When PPt5Zn in No. 123 is calculated with r²SCAN, the free-carrier plasma frequency is 4.4 eV, the ⟨v_F²⟩^(1/2) is 0.52 ×10⁶ m/s, the logarithmic average phonon frequency ω_log is 11 meV, the α²F(ω)/ω-weighted RMS phonon energy is 15 meV, the product λ⟨ω²⟩ of electron-phonon coupling strength and mean-square phonon energy is 76 meV² and the phonon energy at 50% of the integrated e-ph coupling strength λ is 10 meV.
We ran r²SCAN on LaRuGe in P4/nmm and found that its free-carrier plasma frequency is 3.2 eV, its ⟨v_F²⟩^(1/2) is 0.32 ×10⁶ m/s, its logarithmic average phonon frequency ω_log is 12 meV, its α²F(ω)/ω-weighted RMS phonon energy is 15 meV, its product λ⟨ω²⟩ of electron-phonon coupling strength and mean-square phonon energy is 130 meV² and its phonon energy at 50% of the integrated e-ph coupling strength λ is 12 meV.
We ran r²SCAN on ordered Hf0.5Zr0.5C in No. 166 and found that its free-carrier plasma frequency is 3.4 eV, its ⟨v_F²⟩^(1/2) is 0.69 ×10⁶ m/s, its density of states at the Fermi level for both spins is 0.12 per eV per atom, its total e–ph coupling constant is 0.19, its electron-phonon coupling parameter for transport is 0.22 and its energy below which phonons contribute 50% of the transport coupling constant λtr is 56 meV.